Simulation summary

MgSiAsP (I212121), p-type conduction by HSE06 with spin–orbit coupling → Seebeck coefficient at 300 K and a carrier concentration of 1e+18 cm⁻³ 400 uV/K, Seebeck coefficient at 300 K and a carrier concentration of 1e+19 cm⁻³ 224 uV/K, Seebeck coefficient at 300 K and a carrier concentration of 1e+20 cm⁻³ 130 uV/K, Seebeck coefficient at 300 K and a carrier concentration of 1e+21 cm⁻³ 77 uV/K
Au(111)/SrF2(111) interface by r2SCAN+rVV10 (remark: this method failed a lab check: a work of adhesion's change between two substrates) → work of interfacial separation per unit area 0.45 J/m^2, work of adhesion (capped at twice the metal surface energy) 0.45 J/m^2, Young–Dupré contact angle 129 deg
Cu2MgGeTe4 (I-42m), Cu-on-Mg antisite defect (Cu_Mg) by r2SCAN+rVV10 with HSE06 band edges → acceptor ionization energy (0/1-) 0.05 eV, Ec − ε(0/1-) 0.83 eV
MgAl2Se4 (R-3m), Mg on Al's site by DD-RSH-CAM (remark: further charges may be stable) → acceptor ionization energy (0/1-) 0.63 eV, Ec − ε(0/1-) 2.06 eV
TiRh4Al5 (P4/mmm) by r2SCAN → bare plasma frequency ωpl 2.98 eV, rms electron group velocity at EF 4.36 ×10⁵ m/s, ρλ 26.4 ×10⁻¹⁶ Ω m², minimum plasma frequency 2.76 eV, max. plasma freq. 3.09 eV, ρ × λ (best axis) 24.3 ×10⁻¹⁶ Ω m²
4H-SiC (P63mc), Ga on Si's site next to interstitial O by HSE06 → ε(1+/0) − Ev 0.57 eV, donor ionization energy (1+/0) 2.57 eV, acceptor ionization energy (0/1-) 1.57 eV, Ec − ε(0/1-) 1.57 eV, ε(1-/3-) − Ev 2.82 eV, Ec − ε(1-/3-) 0.32 eV
SrGe2B2O8 (Pnma), (001)-oriented surface, SrO3 termination above 2 B by r2SCAN → Sr surface-atom displacement along the outward normal, referenced to the slab center -0.05 Å
cubic KHgF3(100) covered by trigonal SrMg2N2(0001) by r2SCAN+rVV10 → interface separation energy 2.54 J/m^2, shortest interatomic distance across the interface 1.87 Å, interface dipole -1.28 eV
Fe4Pd15Sn (P4/mmm) by r2SCAN → nearest-neighbour Fe–Pd distance 2.71 Å, distance between nearest palladium atoms 2.72 Å, nearest-neighbour Pd–Sn distance 2.76 Å
LiCa2SiN3 (P21/c) by r2SCAN → mean Bader atomic volume of lithium 3.3 Å3, mean Bader atomic volume of calcium 12.7 Å3, mean Bader atomic volume of silicon 3.6 Å3, mean Bader atomic volume of nitrogen 18.7 Å3
La6Ge3I5 (C2/m) by r2SCAN+rVV10 → optical absorption per unit volume of a small spherical particle in water between 400 and 700 nm 12 μm²/μm³, optical absorption per unit volume of a small spherical particle in water between 700 and 1350 nm 6.2 μm²/μm³
BaCa2MgSi2O8 (P-3), Mg vacancy (V_Mg), in the growth that favours it most by r2SCAN with HSE06 band edges → formation energy for EF in the middle of the band gap 0.07 eV
Hf3Co4Si4 (Immm), neutral Co vacancy (V_Co), 33-atom cell, from the pure elements by MACE-MPA-0 (machine-learned potential) → formation energy 1.8 eV
MgBr2 (P-3m1) by LDA → theoretical min. direct gap 4.15 eV; vs observed: band gap 8.2 eV
Cu2MgSiSe4 (Pmn21), Si on Mg's site by r2SCAN with HSE06 band edges → PL band width W(300 K) for electron capture by the +1 state 0.34 eV
ZnFeRhO4 (Imma), neutral O vacancy, O-rich by r2SCAN+U → formation energy 3.8 eV
ZnGa2Te3S (P1), at 600 K by r2SCAN+rVV10 → phonon thermal conductivity (κph) 3.3 W/m-K, isotopically pure κph 3.3 W/m-K, phonon thermal conductivity for a grain size of 100 nm 2.0 W/m-K, thermal diffusivity α (lattice only) 2.2 mm²/s, volumetric heat capacity at constant volume 1.48 MJ/(m³ K), anharmonic linewidth/frequency (heat-capacity-weighted, %) 2.7
YbCu2Si2 (I4/mmm) by r2SCAN → density of electronic states at εF 0.52 per eV per atom
ScNiRhAl (F-43m) by r2SCAN → λ_dip (reflectance) 600 nm, dip reflectance 35 %
Zr2Pd2Cu (P4/mbm) by r2SCAN → interband contribution to ε2 at 3 eV 18, interband contribution to ε2 at 5 eV 9.5
Co3Ru (I4/mmm) by r2SCAN → interband contribution to ε2 at 0.5 eV 69, interband contribution to ε2 at 0.75 eV 49, interband contribution to ε2 at 1 eV 42, interband contribution to ε2 at 1.25 eV 35, interband contribution to ε2 at 1.5 eV 32, interband contribution to ε2 at 2 eV 31
P63/mmc Nb2AlC(0001) on Pm-3m KMgF3(100) by r2SCAN+rVV10 → shortest interatomic distance across the interface 2.39 Å, interface dipole 2.32 eV
Ti4ZnGaN2 (P-6m2), 1 + 1 superlattice by PET-OMAD-S (machine-learned potential) → Debye temperature from elastic constants 551.5 K
Ru3Ni (Pmm2) by r2SCAN → atomic volume 13 Å^3/atom